First-principles data

1. Rb2Cd(SeO3)2 (#166), Cd_i defect: r²SCAN with HSE06 band edges (remark: further charges may be stable) zero-phonon energy for electron capture at a centre of charge +1 3.16 eV, structural relaxation energy after a defect of charge +1 captures an electron 2.19 eV, photoluminescence peak energy for radiative recombination of a conduction-band electron with the defect in charge state +1 0.96 eV, PL band width W(300 K) for electron capture by the +1 state 0.82 eV
2. Ba2Ag3Zn4Al (#115): r2SCAN meta-GGA free-carrier plasma frequency 3.96 eV, root-mean-square Fermi velocity 5.04 ×10⁵ m/s, bulk resistivity × electron mean free path 18.0 ×10⁻¹⁶ Ω m², minimum plasma frequency 3.12 eV, maximum plasma frequency 4.31 eV, figure of merit ρλ along the optimal transport axis 15.0 ×10⁻¹⁶ Ω m²
3. Ba2CuCl6 (P21/c): r²SCAN+rVV10 volume per atom 27 Å^3/atom
4. Ba2Pd4GaSn3 (#115): r2SCAN meta-GGA Ga 4p orbital occupancy per atom 2.1, mean energy of the filled gallium 4p states measured from the Fermi level -2.58 eV, Sn 5s orbital occupancy per atom 1.5, mean energy of the filled tin 5s states measured from the Fermi level -7.39 eV, Sn 5p orbital occupancy per atom 2.9, mean energy of the filled tin 5p states measured from the Fermi level -2.54 eV
5. RuRh3 (Pmmm): r2SCAN meta-GGA DOS near EF (about ±0.2 eV) 1.081 states/eV per atom, ⟨vF⟩ 4.749 10⁵ m/s, Drude plasma energy ħω_p averaged over directions 8.407 eV, direction-averaged resistivity scaling figure of merit (ρ0λ) 4.321 10⁻¹⁶ Ω m²
6. CaY2Ge4O12 (#67): r2SCAN meta-GGA electron Fröhlich coupling constant 2.42, polaronic binding energy of a conduction electron 140 meV, electron polaron mass 0.72 m0, effective LO phonon energy ħω_LO 56 meV
7. TiNi5P (#123): r2SCAN meta-GGA (remark: metallic, and in good metals electrons carry most of the heat) Pugh's ratio B/G 2.61, longitudinal acoustic velocity 6.39 km s⁻¹, transverse speed of sound 3.22 km s⁻¹, average speed of sound 3.61 km s⁻¹, Debye temperature (ΘD) 475 K, κ_min 1.4 W/m-K
8. Na4Mn2O5 (Fddd): PBEsol+DMFT at 600 K proportion of states on the magnetic ions at the poorer edge of the DMFT band gap, defined as 0 if the gap is absent or set by a broad band 61 %, average long-lived magnetic moment of the Mn atoms from DMFT 3.85 Bohr magnetons
9. WCo3Si5 (#119), -0.8% (001) biaxial strain: PET-MAD-S 1.6 (machine-learned potential) volume per atom 13 Å^3/atom
10. Al2Se2S (C2/m): r²SCAN+rVV10 bulk modulus 33 GPa
11. Cs3Rb(O2)4 (I-42m): r²SCAN+rVV10 NN O–O separation 1.33 Å, Rb–O nearest-neighbor distance 2.84 Å, Cs–O nearest-neighbor distance 2.98 Å
12. Hf6Zn5Al (#71): r2SCAN meta-GGA N(EF) 0.40 per eV per atom
13. Cd2ZnSeTe2 (#119), in the Hg2ZnSeTe2 lattice: PET-MAD-S 1.6 (machine-learned potential) wavenumber of the lowest-lying optical phonon at the Brillouin zone centre (negative if imaginary) 44.29 1/cm
14. RbVP2S7 (#5), at T = 300 K: r²SCAN+rVV10 median velocity of phonons carrying heat along the worst-conducting direction 1.1 km s⁻¹, median relaxation time τ of the heat carriers in the most thermally resistive direction 3.5 ps
15. ordered Cd0.5Zn0.5S (#26), Cd_i defect: r²SCAN with HSE06 band edges (remark: further charges may be stable) unpaired-spin count for q = +2 0.00, unpaired-spin count for q = +1 1, unpaired-spin count for q = 0 0.00
16. VW2Mo2 (#12): Eliashberg theory (on r²SCAN's linear response, with PBEsol's spin-orbit correction) linear specific heat coefficient γel (r2SCAN, incl. any SOC correction) 6.26 mJ/(mol K²), r2SCAN superconducting critical temperature from the anisotropic Eliashberg equations with any spin–orbit coupling (SOC) correction applied 0.0 K, EPC constant λ (r2SCAN, SOC-corrected where applicable) 0.23, Tc (iso. Eliashberg, r2SCAN, incl. any SOC correction) 0.0 K, electron–phonon coupling constant times mean square phonon energy 150 meV², ω_log (r2SCAN, with any SOC correction) 23.0 meV